Simulation summary

tetragonal Ca3AgSn12 (P4/mmm), 119Sn Mössbauer spectrum by r²SCAN -> average isomer shift relative to CaSnO3 or SnO2 2.67 mm/s
orthorhombic InSn4Se5 (Immm), 119Sn Mössbauer spectrum by r2SCAN+rVV10 -> average isomer shift relative to CaSnO3 or SnO2 3.65 mm/s